First-principles data

Calculations on Co3Si2 (#166) with optPBE-vdW (remark: another spin order may be lower) yield a net moment per formula unit of 0.67 μB.

With DFT-r2SCAN, we obtain for V8H3 (#119) a net moment per formula unit of 0.00 μB.

Calculations on Mn2Ni4Al3 (I4/mmm) with DFT-r2SCAN yield a net moment per formula unit of 0.00 μB.

Calculations on In2SiS5 (#7) with r2SCAN+rVV10 yield a net moment per formula unit of 0.00 μB.

Calculations on Sr2HfFeO6 (#225) with DFT-r2SCAN (remark: other calculations of this phase find no net moment) yield a net moment per formula unit of 2.0 μB.

With r2SCAN+rVV10, we obtain for SnSiO4 (#4) a net moment per formula unit of 0.00 μB.

With DFT-r2SCAN, we obtain for K2LaCuNbO7 (#107) a net moment per formula unit of 0.19 μB.

Calculations on CuBe2ScO4 (#164) with DFT-r2SCAN yield a net moment per formula unit of 0.00 μB.

Calculations on TaCo3 (R-3m) with DFT-r2SCAN yield a net moment per formula unit of 1.9 μB.

Calculations on rhombohedral lanthanum cobalt manganite with DFT-PBEsol yield a net moment per formula unit of 5.99 μB.

Calculations on Cs3Fe2NiF9 (#5) with DFT-r2SCAN (remark: another spin order may be lower) yield a net moment per formula unit of 2.00 μB.

With MS2, we obtain for MnNiSe2O8 (#164) (remark: not the ground state) a net moment per formula unit of 7.00 μB.

Calculations on RuCo2Ni (#187) with DFT-HSE06 (remark: another spin order may be lower) yield a net moment per formula unit of 5.94 μB.

Calculations on HgTeS3 (#9) with DFT-r2SCAN yield a net moment per formula unit of 0.00 μB.

Calculations on NpS (Fm-3m) with DFT (LDA) (remark: another spin order may be lower) yield a net moment per formula unit of 3.67 μB.

With DFT-r2SCAN, we obtain for MgVSi2O6 (#15) a net moment per formula unit of 0.00 μB.

With DFT-r2SCAN, we obtain for Zn2Ga3N4 (#38) a net moment per formula unit of 0.00 μB.

Calculations on GdYb4O4 (#87) with DFT-r2SCAN yield a net moment per formula unit of 0.00 μB.

Calculations on MoFeSi (#216) with DFT-r2SCAN yield a net moment per formula unit of 0.00 μB.

Calculations on Cs3Cu3Mg2CdTe6 (F222) with HSEsol yield a net moment per formula unit of 0.00 μB.

Calculations on PrBiHf2O7 (#46) with DFT-r2SCAN (remark: 4f moments left out) yield a net moment per formula unit of 0.00 μB.

Calculations on YIr (#63) with DFT-r2SCAN yield a net moment per formula unit of 0.00 μB.

With DFT-r2SCAN, we obtain for NaScMnO4 (Imma) (remark: another spin order may be lower) a net moment per formula unit of 3.00 μB.

With r2SCAN+rVV10, we obtain for AgScCr2O8·2H2O (#2) a net moment per formula unit of 0.00 μB.

With DFT-r2SCAN, we obtain for MgMo6S8 (#148) a net moment per formula unit of 0.00 μB.

With r2SCAN+rVV10, we obtain for TaMo2O6 (#136) a net moment per formula unit of 0.00 μB.

Calculations on NiPd5Fe2 (#139) with DFT-HSE06 (remark: another spin order may be lower) yield a net moment per formula unit of 9.95 μB.

With r2SCAN+rVV10, we obtain for BiPtAlSe4 (#140) a net moment per formula unit of 0.00 μB.

Calculations on lutetium manganite (LuMnO3) (#185) with r2SCAN+D3 yield a net moment per formula unit of 1.33 μB.

With RPBE, we obtain for Zr3Co3Ge2Si (#174) (remark: doubtful; another spin order may be lower) a net moment per formula unit of 0.66 μB.

Calculations on gillespite (BaFeSi4O10) with r2SCAN+U yield a net moment per formula unit of 4.0 μB.

Calculations on TmBi2O4Br (#123) with DFT-PBEsol (remark: other calculations of this phase find no net moment) yield a net moment per formula unit of 2.0 μB.